Calculated properties

Q: What does r2SCAN give for tetragonal Nb2VAuN (P4/mmm)?
A: The interband imaginary permittivity ε″ at 3 eV is 15 and the interband imaginary permittivity ε″ at 5 eV is 6.5.

Q: What does r2SCAN give for orthorhombic Y3Zn3Si (Imm2)?
A: The Curie temperature (Tc) is 122 K, the magnetic transition temperature from mean-field theory (MFT) is 175 K, the paramagnetic Curie–Weiss temperature is 173 K and the magnon bandwidth W is 319 meV.

Q: What does r2SCAN give for trigonal Ti3C2N (P-3m1)?
A: The atomic volume is 9.9 Å3/atom.

Task: estimate the r2SCAN result for monoclinic Ag6ZnAl5 (C2/m).
Answer: Vzz(Zn) -1.56 ×10²¹ V/m², EFG asymmetry parameter η at the Zn site 0.51, absolute value of eQV_zz/h at the zinc nucleus 4.61 MHz and highest Zn NQR frequency 1.32 MHz

Q: What does r2SCAN+rVV10 give for MoTeSe (R3m)?
A: The Mo RMS displacement per axis at 298 K is 0.072 Å, the Te RMS displacement per axis at 298 K is 0.078 Å and the Se RMS displacement per axis at 298 K is 0.078 Å.

Q: What does r2SCAN+SOC give for MgCoRh2 (P4/mmm)?
A: The orbital magnetic moment of cobalt with spins along c is 0.066 μ_B and the Co orbital moment for magnetization along [110] is 0.068 μ_B.

Q: What does r2SCAN+rVV10 give for cubic Rb4PbU3S12 (Im-3m)?
A: The energy above the ground-state hull is 68 meV/atom, the cohesive energy (E_coh) is 4.42 eV atom⁻¹, the ρ is 4.85 g/cm³ and the SOC-corrected formation energy is -1.364 eV atom⁻¹.

Task: estimate the r2SCAN result for orthorhombic Sc2ZrRh (Imm2).
Answer: optical reflectivity R at 450 nm 47 %, optical reflectivity R at 550 nm 53 %, optical reflectivity R at 633 nm 54 % and optical reflectivity R at 650 nm 55 %

Q: What does r2SCAN+SOC give for hexagonal BaPt3Cu2 (P6/mmm) (uniaxial strain ε = +2.4% along [0001])?
A: The atomic volume is 18.2 Å3/atom.

Task: estimate the PET-MAD-S 1.6 (machine-learned potential) result for monoclinic Rb2K2AgAuSb2 (Pm).
Answer: G_VRH 9.18 GPa, aggregate Young's modulus Y (VRH) 23.54 GPa, Poisson's ratio from the Hill-averaged bulk and shear moduli 0.282, longitudinal wave speed cL in a polycrystal 2.561 km/s, transverse acoustic velocity vT in polycrystalline form 1.411 km/s and Debye temperature from elastic wave velocities 141.9 K

Task: estimate the PBEsol result for Br substituting for S in Lu2FeS4 (Fd-3m) (1 in 16).
Answer: substitution energy 0.17 eV

Task: estimate the HSE06+SOC result for orthorhombic TaRhSi (Pnma).
Answer: undoped Seebeck coefficient at 300 K in the density-of-states scattering model -14 μV K⁻¹, undoped Seebeck coefficient at 600 K in the density-of-states scattering model -25 μV K⁻¹ and undoped Seebeck coefficient at 900 K in the density-of-states scattering model -27 μV K⁻¹